Formula & Symmetry & Functional & Average volume per atom [Å³ per atom] \\
\hline
intermetallic LaIrAl & Pbcm & DFT-r2SCAN & 22 \\
BiInNbTe5 (bismuth indium niobium telluride) & P1 & r²SCAN+rVV10 & 33 \\